DFT results

Crystal & Space group & Case & Method & Remark & Surface energy [J/m2] \\
\hline
AlCo3Mn2(031) surface & Cmmm, orthorhombic & - & DFT-r2SCAN & - & 2.2 \\
Rb2AgVS4 & Fddd & (010) surface, ending in 2 S over Rb2AgV & r2SCAN+rVV10 & - & 0.4 \\
Ru2Tb3Ge3(010) surface & Cmcm, orthorhombic & top layer 2 Tb, then 2 Ge & DFT-r2SCAN & - & 1.0 \\
CrYSeO6(10-12) surface & P-31c, trigonal & top layer O, then 2 O, O, CrSe and 2 O & r2SCAN+U & - & 1.2 \\
Be2MgH6(31-1) surface & C2/c, monoclinic & - & DFT-r2SCAN & - & 0.4 \\
ZnSn2O5 & Cmcm & (110) surface, ending in 2 O over O & DFT-r2SCAN & - & 0.9 \\
In7B6Se6 & R-3 & (3-1-21) surface & DFT-r2SCAN & perhaps lowered by a distortion & 0.1 \\
cesium tetrachloroaluminate(100) surface & Pnma, orthorhombic & t_film = 11.6 Å & DFT (LDA) & doubtful: it includes the strain energy of another functional's geometry & 0.2 \\